Calculated properties

Q: What does r²SCAN give for LaSc5O9 (space group Cm)?
A: The cell volume V is 360.5 Å³ and the number of formula units Z is 2.

Q: What does r2SCAN+rVV10 give for orthorhombic CsK2AgI4 (space group Cmcm)?
A: The unit cell volume (Z = 4) is 1382 Å³.